r²SCAN gives the (1 0 0) facet of Mg$_{2}$Ir$_{5}$SiB$_{2}$ (space group P4/mbm) (B-terminated, with Ir beneath and, on the other side, Mg-terminated, with Ir beneath) a mean surface energy γ of 2.31 J m⁻² and a mean tensile surface stress averaged over in-plane directions of 2.0 N/m. r²SCAN predicts that TiPt$_{3}$Ga (space group C2/c) has a wavelength of the reflectance dip of 420 nm and a reflectivity at the bottom of the spectral dip of 52 %. r2SCAN+rVV10 predicts that Ti$_{5}$As$_{2}$ (space group P4/mmm) has a magnetic moment per atom of 0.0 μB/atom. r²SCAN predicts that BaSrCa$_{2}$Zn (space group P4/mmm) has a wavelength of the reflectance dip of 550 nm and a reflectivity at the bottom of the spectral dip of 51 %. r²SCAN predicts that YAgSe2 (space group P212121) (at 300 K) has a κ$_{ph}$ of 0.88 W/m-K, a κ$_{L}$ (isotopically pure) of 0.88 W/m-K, a κ$_{L}$ at 100 nm grain size of 0.71 W/m-K, a lattice thermal diffusivity α$_{L}$ of 0.55 mm²/s, a ρc_v of 1.61 MJ/(m³ K) and a C$_{v}$-weighted anharmonic phonon linewidth as % of frequency of 5.9. r²SCAN gives CuGaTeS (space group Cc) a piezoelectric stress coefficient e$_{33}$ maximized over crystal orientation of 0.19 C/m2, a largest longitudinal piezoelectric modulus d of 1.7 pC/N, a largest shear component of the piezoelectric strain tensor of 2.3 pC/N, a hydrostatic piezoelectric strain coefficient (magnitude) of 1.2 pC/N, a largest longitudinal piezoelectric voltage constant of 16.0 mV m/N and a maximum thickness-mode electromechanical coupling coefficient k_t² of 0.3 %. r²SCAN predicts that ZrIr (space group Pnma) has a bulk modulus K of 187 GPa. r²SCAN gives La$_{3}$Ni$_{2}$B$_{2}$N$_{3}$ (space group I4/mmm) a mean Bader basin volume V$_{Bader}$ of La of 19.3 Å³, a mean Bader basin volume V$_{Bader}$ of Ni of 12.0 Å³, a mean Bader basin volume V$_{Bader}$ of B of 6.5 Å³ and a mean Bader basin volume V$_{Bader}$ of N of 15.2 Å³. r²SCAN predicts that Ca$_{5}$Pt$_{2}$Sb (space group I4/mcm) has a R(450 nm) of 38 %, a R(550 nm) of 33 %, a R(633 nm) of 36 % and a R(650 nm) of 35 %. r2SCAN+rVV10 gives Sn(NH2)2F2 (space group C2/m) (at 300 K) a grain-interior phonon thermal conductivity parallel to a at 100 nm grain size of 3.4 W/m-K and a lattice contribution to the thermal conductivity along c within one grain of size 100 nm of 2.4 W/m-K. r2SCAN+U predicts that β-nickel(II) oxalate has an average on-site force constant of Ni of 198 N/m, an average on-site force constant of C of 891 N/m and an average on-site force constant of O of 448 N/m. PBEsol+D3(BJ) predicts that CH$_{3}$N$_{3}$O$_{2}$Se (space group P$\bar{1}$) (at 8 GPa) has a theoretical direct gap E$_{g}$,dir of 3.480 eV. HSE predicts that KUNbO$_{6}$ (space group Pnma) has a theoretical min. direct gap of 3.92 eV, a theoretical fundamental gap including spin–orbit effects of 3.69 eV and a theoretical direct band gap with SOC of 3.69 eV. r2SCAN+U predicts that Cu$_{9}$O$_{2}$(PO$_{4}$)$_{4}$(OH)$_{2}$ (space group P$\bar{1}$) has an occupation n_2p per O atom of 5.1 and a centre of gravity of the occupied O 2p states with respect to the top of the valence band of -3.50 eV. r²SCAN predicts that Sc$_{5}$Rh$_{6}$Ga (space group Immm) has a resistivity–mean free path product along the worst axis of 30.5 ×10⁻¹⁶ Ω m². HSE predicts that a H interstitial defect (H$_{\mathrm{i}}$) in Zn$_{2}$SnSe$_{4}$ (space group I$\bar{4}$) (remark: further charges may be stable) has an ε(+/−) − E$_{v}$ of 1.68 eV and an E$_{c}$ − ε(+/−) of 0.09 eV.